* IrAl4Ge (iridium aluminum germanide) [I4_1/amd]: r2SCAN free-carrier plasma energy without interband screening 4.97 eV, lowest plasmon energy 17.17 eV, solar absorptance of an opaque sample 48 %, daylight transmittance of a 10 nm film 25 %, spectral extent of optical hyperbolicity 0.00 eV, average interband ε₂ between 800 and 2500 nm 12
* Cr2GeTe3 [P-31m]: r2SCAN+rVV10 (remark: the magnetic order is undecided) largest atomic magnetic moment 3.85 μ_B, net magnetization 0.59 T, absolute spin polarisation at the Fermi level 28 %, ferromagnetic stabilization energy relative to the lowest competing magnetic order 2 meV per magnetic atom
* YRhZnSi (yttrium rhodium zinc silicide) [I4_1/amd]: r2SCAN ρ 6.65 g/cc, E_compound − E_competing phases 19 meV per atom, cohesive energy Ec 4.82 eV/atom, N(EF) 0.50 per eV per atom
* ZrSnO4 (zirconium tin oxide) [Cmmm], Sn-site Pb: the study of a defect (r2SCAN, against HSE06's band edges, with one trapped carrier's self-interaction removed) energy of formation of the defect with the Fermi energy at the gap centre, in the growth limit that favours it 0.85 eV
* Na2TlGaSe6 (sodium thallium gallium selenide) [Cm]: PBEsol softest optical mode frequency at q = 0 (negative if unstable) 34.46 cm-1
* Ni6GeSi [P4/mmm]: r2SCAN L* 86, color coordinate a* -1, b* 7, chroma C* 7
* Sm2MnN2 (samarium manganese nitride) [I4/mmm], double counting: fixed, bands: r2scan, kelvin: 600: r2SCAN+DMFT at 600 K with a fixed double counting relative change in resistivity for a tenfold reduction in the assumed scattering rate 30 %, paramagnetic PF (DMFT, 600 K) 0.0 μW/(cm K²), paramagnetic DMFT electronic thermal conductivity at 600 K 8.0 W m-1 K-1
* Au(111) [Fm-3m] contact on ZnS(0001)A [P6_3mc] [4H polytype]: r2SCAN+rVV10 with HSE06 band edges (remark: this method failed a lab check: a barrier's change between two metals on one substrate) ΦBn 2.02 eV, ΦBp 1.42 eV; vs experimental value: Au on ZnS: Schottky barrier for electrons = 2 eV (300 K, n-type)